Calculated properties

Task: estimate the DFT (LDA) result for NaMnSb2 in P4/nmm (remark: doubtful: it relaxed to a cell whose proportions differ from the given one's by over 8%).
Answer: cell volume (Z = 2) 185.3 Å³

Q: What does GFN1-xTB (tight binding) give for SnGe$_7$C$_4$ in No. 156?
A: The cell volume is 197.8 Å³ and the number of formula units Z is 1.

Task: estimate the DFT-PBEsol result for SrBi$_2$Al$_2$O$_7$ in No. 155.
Answer: cell volume (hexagonal axes) 593.3 Å³ and number of formula units Z 3

Q: What does DFT-HSE06 give for AlGa$_3$O$_4$F$_4$ in No. 187?
A: The cell volume is 136.2 Å³ and the number of formula units Z is 1.

Q: What does DFT-PBEsol give for HfNb$_6$P$_4$ in No. 187?
A: The cell volume (11 atoms) is 175.6 Å³.

Task: estimate the r2SCAN+U result for Mg2HfTiO6 in Ibca.
Answer: cell volume 881.6 Å³, number of formula units Z 8 and volume per atom 11.02 Å³

Task: estimate the DFT-r2SCAN result for Mg$_3$Ni$_4$Pd$_2$Sb$_3$ in No. 44.
Answer: cell volume 366.8 Å³ and number of atoms in the cell 24

Q: What does DFT (LDA) give for L12 scandium trialuminide?
A: The cell volume (4 atoms) is 65.39 Å³.